DFT results

Q: What does SevenNet-0 (machine-learned potential) give for monoclinic HfWTi2O8 (hafnium tungsten titanium oxide) in Pm, monoclinic?
A: The unit cell volume is 139.5 Å³ and the number of formula units Z is 1.

Task: estimate the SCAN+rVV10 result for cubic NaCaCdSb (sodium calcium cadmium antimonide) in F-43m, cubic.
Answer: unit cell volume 424.4 Å³ and number of atoms in the cell 16

Task: estimate the rev-vdW-DF2 result for monoclinic Sn3GeO4 in Cm, monoclinic.
Answer: unit cell volume 552.6 Å³ and number of formula units Z 4

Task: estimate the DFT-r2SCAN result for tetragonal MnFe2CoAl4 intermetallic in P4/mmm, tetragonal.
Answer: unit cell volume 101.7 Å³ and number of atoms in the cell 8

Task: estimate the BEEF-vdW result for hexagonal Pt2SnSi2 (platinum tin silicide) in P6_3/mmc, hexagonal.
Answer: unit cell volume (10 atoms) 183.1 Å³

Q: What does DFT-PBE give for cubic NiGe (nickel germanide) in Pm-3m, cubic?
A: The unit cell volume is 26.38 Å³ and the number of atoms in the cell is 2.

Q: What does r2SCAN+D4 give for tetragonal BiSO in I4/mmm, tetragonal?
A: The unit cell volume is 224.0 Å³ and the number of formula units Z is 4.

Q: What does DFT-PBEsol give for monoclinic ordered In0.6Al0.4P in Cm, monoclinic?
A: The unit cell volume (20 atoms) is 466.8 Å³.

Task: estimate the HSE03 result for tetragonal Mg2LaAg2 intermetallic in I4/mmm, tetragonal.
Answer: unit cell volume (10 atoms) 242.7 Å³

Task: estimate the DFT-PBE result for orthorhombic CoPtAuCu intermetallic in Pmm2, orthorhombic.
Answer: unit cell volume (4 atoms) 57.20 Å³

Task: estimate the PET-OMat-S (machine-learned potential) result for orthorhombic HfTi3O8 (hafnium titanium oxide) in Cmmm, orthorhombic.
Answer: unit cell volume 268.6 Å³, number of formula units Z 2 and volume per atom 11.19 Å³

Q: What does DFT-HSE06 give for WRu3Al2 in P4/mmm?
A: The unit cell volume (6 atoms) is 82.18 Å³.

Task: estimate the MS0 result for ScRhH6 in R-3m.
Answer: unit cell volume (hexagonal axes) 176.2 Å³, number of formula units Z 3 and volume per atom 7.343 Å³

Task: estimate the DFT-r2SCAN result for B2 MgSc in Pm-3m.
Answer: unit cell volume 46.58 Å³ and number of atoms in the cell 2

Task: estimate the DFT-PBEsol result for tetragonal Rb2ZrClBr5 in I4mm, tetragonal.
Answer: unit cell volume 586.8 Å³ and number of formula units Z 2

Q: What does DFT-HSE06 give for zinc-blende GaAs in F-43m, cubic?
A: The unit cell volume is 183.5 Å³ and the number of atoms in the cell is 8.

Q: What does PET-OMat-S (machine-learned potential) give for Cr5NiS8 in P-1 (remark: not the ground state)?
A: The unit cell volume (14 atoms) is 226.9 Å³.

Task: estimate the optPBE-vdW result for tetragonal LaFe2Ga2 intermetallic in I4/mmm, tetragonal.
Answer: unit cell volume (Z = 2) 182.7 Å³

Q: What does DFT-r2SCAN give for scheelite-type YVO4 in I41/a?
A: The unit cell volume is 283.9 Å³ and the number of formula units Z is 4.

Task: estimate the DFT-r2SCAN result for hexagonal YCuTe2 (yttrium copper telluride) in P6_3mc, hexagonal.
Answer: unit cell volume (8 atoms) 226.2 Å³

Task: estimate the PET-MAD-S 1.6 (machine-learned potential) result for Pd4Ag5 in C2/m.
Answer: unit cell volume (Z = 2) 291.8 Å³ and volume per atom 16.21 Å³

Task: estimate the DFT-r2SCAN result for tetragonal LaCoPb6 intermetallic in P4/mmm, tetragonal.
Answer: unit cell volume (8 atoms) 236.2 Å³

Task: estimate the DFT-r2SCAN result for cubic V2RuGe (vanadium ruthenium germanide) in F-43m, cubic.
Answer: unit cell volume (16 atoms) 217.4 Å³

Task: estimate the optB86b-vdW result for half-Heusler TiNiSb.
Answer: unit cell volume 206.5 Å³ and number of formula units Z 4

Q: What does r2SCAN+rVV10 give for monoclinic KCuSe3 (potassium copper selenide) in C2/c, monoclinic?
A: The unit cell volume (20 atoms) is 480.4 Å³.

Task: estimate the SevenNet-l3i5 (machine-learned potential) result for B2 CoFe in Pm-3m, cubic.
Answer: unit cell volume 22.95 Å³ and number of atoms in the cell 2

Task: estimate the DFT (LDA) result for tetragonal Ca4GeTe5 in I4, tetragonal.
Answer: unit cell volume 584.6 Å³ and number of atoms in the cell 20

Q: What does DFT-PBE give for orthorhombic Ga2AsSb in Pmm2, orthorhombic?
A: The unit cell volume is 321.6 Å³ and the number of formula units Z is 3.

Task: estimate the DFT-r2SCAN result for YSb3Te6 in P21/m.
Answer: unit cell volume (20 atoms) 692.2 Å³

Q: What does DFT-r2SCAN give for orthorhombic Ba3Al2GeSi in Imm2, orthorhombic?
A: The unit cell volume (Z = 2) is 445.2 Å³ and the volume per atom is 31.80 Å³.

Q: What does SevenNet-0 (machine-learned potential) give for orthorhombic CrB (chromium boride) in Pnma, orthorhombic?
A: The unit cell volume (8 atoms) is 67.70 Å³.

Task: estimate the PET-OMAD-S (machine-learned potential) result for BaSr3S4 in Pm-3m.
Answer: unit cell volume 224.9 Å³, number of formula units Z 1 and volume per atom 28.11 Å³